Simulation summary

Compound  Symmetry  Theory  Result
LiCd2GaTe4  I-42m, tetragonal  HSE  magnetic moment per formula unit 0.00 μB
TlCu7Al6O14  R-3  r²SCAN  magnetic moment per formula unit 0.00 μB
CsPd3  R-3, rhombohedral  r²SCAN  magnetic moment 0.00 μB per formula unit
FrMn(HSO4)(SO4)·2H2O  P1, triclinic  r²SCAN+U  magnetic moment 5.00 μB per formula unit